{"formula": "CuInGaTe4", "sg": "P222", "xc": "SevenNet-0 (machine-learned potential)", "remark": "doubtful: it relaxed to a cell whose proportions differ from the given one's by over 8%", "unit cell volume [Å³]": 225.7, "number of formula units Z": 1, "volume per atom [Å³]": 32.24}
{"formula": "manganese(II) bromide", "sg": "P-3m1", "xc": "r2SCAN+rVV10", "unit cell volume (3 atoms) [Å³]": 79.35}
{"formula": "LiCu2TaSe4", "sg": "P-42m", "xc": "hybrid DFT (HSE06)", "unit cell volume [Å³]": 207.1, "number of formula units Z": 1, "volume per atom [Å³]": 25.89}
{"formula": "K2CeYTe4", "sg": "P2/m", "xc": "r2SCAN+rVV10", "unit cell volume (Z = 1) [Å³]": 290.8}
{"formula": "Sc4CuZnGa2", "sg": "R-3m", "xc": "DFT (r2SCAN)", "unit cell volume (hexagonal axes, 24 atoms) [Å³]": 436.6}
{"formula": "LaCuMnGe2", "sg": "I-4m2", "xc": "hybrid DFT (HSE06)", "remark": "doubtful", "unit cell volume (Z = 2) [Å³]": 193.8, "volume per atom [Å³]": 19.38}
{"formula": "Lu3Te2SeH3", "sg": "R32", "xc": "SCAN+rVV10", "unit cell volume (hexagonal axes) [Å³]": 458.2, "number of atoms in the cell": 27, "volume per atom [Å³]": 16.97}
{"formula": "NaCdSb", "sg": "P4/nmm", "xc": "DFT (r2SCAN)", "unit cell volume (6 atoms) [Å³]": 165.4}
{"formula": "Mo5B2As", "sg": "I4/mcm", "xc": "DFT (PBEsol)", "unit cell volume [Å³]": 403.7, "number of formula units Z": 4, "volume per atom [Å³]": 12.62}
{"formula": "Na2Ag2Sn", "sg": "R-3m", "xc": "DFT (PBEsol)", "unit cell volume (hexagonal axes) [Å³]": 315.0, "number of formula units Z": 3}
{"formula": "Zr2VC", "sg": "P-6m2", "xc": "DFT (PBEsol)", "unit cell volume (8 atoms) [Å³]": 125.7, "volume per atom [Å³]": 15.72}
{"formula": "TiMo2C3", "sg": "P-6m2", "xc": "DFT (r2SCAN)", "unit cell volume [Å³]": 122.0, "number of formula units Z": 2, "volume per atom [Å³]": 10.17}
{"formula": "alpha-quartz silica", "sg": "P3221", "xc": "rigid-ion Morse (force field)", "unit cell volume (Z = 3) [Å³]": 114.1}
{"formula": "nickel monoaluminide", "sg": "P213", "xc": "r2SCAN+SOC", "unit cell volume (8 atoms) [Å³]": 95.96}
{"formula": "HfOs", "sg": "Pm-3m", "xc": "DFT (r2SCAN)", "unit cell volume [Å³]": 34.00, "number of formula units Z": 1}
{"formula": "Cd3Zn5S5Se3", "sg": "P3m1", "xc": "DFT (PBEsol)", "unit cell volume (16 atoms) [Å³]": 358.4}
{"formula": "CdInIO6", "sg": "P321", "xc": "HSE06+D3", "unit cell volume [Å³]": 340.7, "number of formula units Z": 3, "volume per atom [Å³]": 12.62}
{"formula": "Na6MgAl4SnO12", "sg": "C2", "xc": "DFT (r2SCAN)", "unit cell volume (Z = 2) [Å³]": 481.0}
{"formula": "SrMg2P2", "sg": "P-3m1", "xc": "DFT (r2SCAN)", "unit cell volume [Å³]": 115.8, "number of formula units Z": 1, "volume per atom [Å³]": 23.15}
{"formula": "Li2SiS3", "sg": "Cmc21", "xc": "DFT (r2SCAN)", "unit cell volume [Å³]": 469.7, "number of formula units Z": 4, "volume per atom [Å³]": 19.57}
{"formula": "GaTaGe2", "sg": "P63mc", "xc": "DFT (r2SCAN)", "unit cell volume [Å³]": 153.7, "number of atoms in the cell": 8}
{"formula": "Ir2Rh4Al3Ge3", "sg": "Pmmm", "xc": "PET-OMat-S (machine-learned potential)", "unit cell volume [Å³]": 169.8, "number of formula units Z": 1}
{"formula": "FeCo2Ni", "sg": "P4mm", "xc": "PET-OMat-S (machine-learned potential)", "unit cell volume [Å³]": 44.12, "number of formula units Z": 1}
{"formula": "Ag2HgGeSe2Te2", "sg": "C2", "xc": "PET-OMAD-S (machine-learned potential)", "unit cell volume (16 atoms) [Å³]": 456.3}
{"formula": "TeS2", "sg": "C2", "xc": "r2SCAN+rVV10", "unit cell volume [Å³]": 161.8, "number of formula units Z": 2}
{"formula": "Al2TeSe", "sg": "P4/mmm", "xc": "TPSS", "unit cell volume [Å³]": 83.23, "number of atoms in the cell": 4}
{"formula": "Ca2Pt4AgSi3", "sg": "P-4m2", "xc": "DFT (r2SCAN)", "unit cell volume (10 atoms) [Å³]": 181.2}
{"formula": "TlAgS", "sg": "P4/nmm", "xc": "MS2", "unit cell volume (6 atoms) [Å³]": 138.3}
{"formula": "tantalum pentoxide", "sg": "P-1", "xc": "PET-MAD-S 1.6 (machine-learned potential)", "unit cell volume (Z = 1) [Å³]": 96.64}
{"formula": "YPb3", "sg": "Pm-3m", "xc": "SCAN", "unit cell volume [Å³]": 112.3, "number of formula units Z": 1, "volume per atom [Å³]": 28.08}
{"formula": "cubic silver oxide", "sg": "Pn-3m", "xc": "DFT (r2SCAN)", "unit cell volume (6 atoms) [Å³]": 108.0}
{"formula": "Zr2O", "sg": "P42/mnm", "xc": "PET-MAD-S 1.6 (machine-learned potential)", "unit cell volume (Z = 2) [Å³]": 96.22, "volume per atom [Å³]": 16.04}